formula; space group; functional; remark; result; observed
Ba2BN2H; Pnma; r²SCAN; -; "energy above the convex hull 0.0 meV atom⁻¹; cohesive energy (E_coh) 4.77 eV atom⁻¹; volumetric mass density 4.44 g/cm^3"; -
Sn₂CaBa₃O₆; P3̄m1, No. 164; r²SCAN; -; "energy above the convex hull 0.0 meV atom⁻¹; cohesive energy (E_coh) 5.18 eV atom⁻¹; volumetric mass density 5.70 g/cm^3; formation energy E_f calculated with spin–orbit coupling (SOC) -2.536 eV atom⁻¹"; -
PdSnF6; P-31c; r²SCAN; -; "energy above the convex hull 6 meV atom⁻¹; cohesive energy (E_coh) 3.80 eV atom⁻¹; volumetric mass density 5.12 g/cm^3; formation energy E_f calculated with spin–orbit coupling (SOC) -2.217 eV atom⁻¹"; -
U₃MgRb₄O₁₂; Im3̄m, No. 229; r²SCAN; -; "energy above the convex hull 32 meV atom⁻¹; cohesive energy (E_coh) 5.71 eV atom⁻¹; volumetric mass density 6.74 g/cm^3; formation energy E_f calculated with spin–orbit coupling (SOC) -2.981 eV atom⁻¹"; -
Ir₃InNa₄S₈; R3̄m, No. 166; r²SCAN; -; "energy above the convex hull 28 meV atom⁻¹; cohesive energy (E_coh) 4.13 eV atom⁻¹; volumetric mass density 5.82 g/cm^3; formation energy E_f calculated with spin–orbit coupling (SOC) -0.899 eV atom⁻¹"; -
KCm(NH₂)₄; C2/c, No. 15; r²SCAN; -; "energy above the convex hull 0.0 meV atom⁻¹; cohesive energy (E_coh) 3.59 eV atom⁻¹; volumetric mass density 3.63 g/cm^3; net magnetisation 0.00 μB per formula unit; formation energy E_f calculated with spin–orbit coupling (SOC) -0.557 eV atom⁻¹"; -
HgSb₂Se₄; C2/m, No. 12; r²SCAN+rVV10; -; "energy above the convex hull 1 meV atom⁻¹; cohesive energy (E_coh) 2.73 eV atom⁻¹; volumetric mass density 6.47 g/cm^3; formation energy E_f calculated with spin–orbit coupling (SOC) -0.273 eV atom⁻¹"; -
La2U2Se7; Imm2; r²SCAN+rVV10; -; "energy above the convex hull 42 meV atom⁻¹; cohesive energy (E_coh) 5.48 eV atom⁻¹; volumetric mass density 7.58 g/cm^3; formation energy E_f calculated with spin–orbit coupling (SOC) -1.897 eV atom⁻¹"; -
SnMgAc₂S₆; P2₁/c, No. 14; r²SCAN; -; "energy above the convex hull 10 meV atom⁻¹; cohesive energy (E_coh) 4.74 eV atom⁻¹; volumetric mass density 5.46 g/cm^3; formation energy E_f calculated with spin–orbit coupling (SOC) -1.758 eV atom⁻¹"; -
VCs₂Br₄Cl₂; Fmmm, No. 69; r²SCAN+U+rVV10; -; "energy above the convex hull 11 meV atom⁻¹; volumetric mass density 4.12 g/cm^3"; -
PdEu₂H₄; Pnma, No. 62; r²SCAN; -; "energy above the convex hull 26 meV atom⁻¹; cohesive energy (E_coh) 3.18 eV atom⁻¹; volumetric mass density 7.24 g/cm^3"; -
RhGaO₃; R3̄, No. 148; r²SCAN; -; "energy above the convex hull 70 meV atom⁻¹; cohesive energy (E_coh) 4.79 eV atom⁻¹; volumetric mass density 7.19 g/cm^3"; -
ErLiCs₂Br₆; R3̄m, No. 166; r²SCAN+rVV10; 4f levels left out; "energy above the convex hull 0.0 meV atom⁻¹; volumetric mass density 4.65 g/cm^3"; -
LaPSe; Pnma, No. 62; r²SCAN+rVV10; -; "energy above the convex hull 0.0 meV atom⁻¹; cohesive energy (E_coh) 5.29 eV atom⁻¹; volumetric mass density 5.56 g/cm^3"; -
ZrSc₂Li₂Se₆; C2/m, No. 12; r²SCAN; -; "energy above the convex hull 8 meV atom⁻¹; cohesive energy (E_coh) 4.67 eV atom⁻¹; volumetric mass density 4.48 g/cm^3"; -
PrSiP3; Pna21; r²SCAN; 4f levels left out; "energy above the convex hull 0.0 meV atom⁻¹; volumetric mass density 4.02 g/cm^3"; -
MgSb; Pbca, No. 61; r²SCAN+rVV10; -; "energy above the convex hull 44 meV atom⁻¹; cohesive energy (E_coh) 2.67 eV atom⁻¹; volumetric mass density 4.29 g/cm^3; formation energy E_f calculated with spin–orbit coupling (SOC) -0.366 eV atom⁻¹"; -
CuSnF5; C2/c; r²SCAN; -; "energy above the convex hull 95 meV atom⁻¹; cohesive energy (E_coh) 3.86 eV atom⁻¹; volumetric mass density 4.45 g/cm^3; formation energy E_f calculated with spin–orbit coupling (SOC) -2.207 eV atom⁻¹"; -
YLiCs₂Br₆; R3̄m, No. 166; r²SCAN+rVV10; -; "energy above the convex hull 0.0 meV atom⁻¹; cohesive energy (E_coh) 3.74 eV atom⁻¹; volumetric mass density 4.20 g/cm^3"; YLiCs2Br6 (elpasolite, Fm-3m): density = 4.15 g/cm³ (single crystal, Ce-doped)
WTlCs₂F₆; Fm3̄m, No. 225; r²SCAN+U; -; "energy above the convex hull 29 meV atom⁻¹; volumetric mass density 6.07 g/cm^3"; -
LiPbVCl6; P312; r²SCAN+U; -; "energy above the convex hull 25 meV atom⁻¹; volumetric mass density 3.59 g/cm^3; formation energy E_f calculated with spin–orbit coupling (SOC) -1.522 eV atom⁻¹"; -
MoNbFeO₆; P4₂nm, No. 102; r²SCAN+U; -; "energy above the convex hull 56 meV atom⁻¹; volumetric mass density 5.51 g/cm^3"; -
Mo₂CrKO₈; P3̄m1, No. 164; r²SCAN+U; -; "energy above the convex hull 6 meV atom⁻¹; volumetric mass density 3.51 g/cm^3"; -
TcSc₂Na₃O₆; C2/m, No. 12; r²SCAN; -; "energy above the convex hull 66 meV atom⁻¹; cohesive energy (E_coh) 5.46 eV atom⁻¹; volumetric mass density 4.29 g/cm^3"; -